We ran DFT (LDA) on tetragonal Ti₄Ga₃Hg (I4/mmm) (cell parameters taken from Ti₄Cu₃Hg) and found that its calculated band gap is 0.00 eV.
We ran hybrid DFT (HSE06) on CdZn7Se8 (F-43m) and found that its calculated band gap is 2.22 eV.
We ran r2SCAN+rVV10 on orthorhombic Ti₂Sb (Pnma) and found that its calculated band gap is 0.00 eV.
When monoclinic K₃Ba₂US₆ (C2/m) is calculated with hybrid DFT (HSE06), the calculated band gap is 2.80 eV.
We ran HSE06+D3 on monoclinic Nb₃VO₁₀ (Pm) and found that its calculated band gap is 3.34 eV.
When orthorhombic PbGaF₇ (Imma) is calculated with DD-r2SCANH with spin-orbit coupling, the calculated band gap is 8.21 eV.
When the (112̄0) facet of rhombohedral CdHg₂Zn₂S₅ (R3m) (film thickness 4.0 Å) is calculated with HSEsol+SOC, the calculated band gap is 2.78 eV.
When Cs2Au2ThSe4 (C2/m) is calculated with hybrid DFT (HSE06), the calculated band gap is 1.57 eV.